At the r2SCAN+rVV10 level, Ba2 Sn1 Te3 (Pmn2_1, #31) shows a unit cell volume (Z = 2) of 483.4 Å³.

At the PBE level, K1 Na1 Te1 (F-43m, #216) shows a volume of the conventional unit cell of 477.2 Å³, a number of formula units Z of 4 and a volume per atom of 39.77 Å³.

According to PBEsol, Hf1 O8 Sn1 Ti2 (P3m1, #156) has a volume of the unit cell of 320.6 Å³ and a number of formula units Z of 1.

At the rVV10 level, Cu2 S3 Te1 V1 (Cm, #8) shows a cell volume of 317.9 Å³, a number of atoms in the cell of 14 and a volume per atom of 22.70 Å³.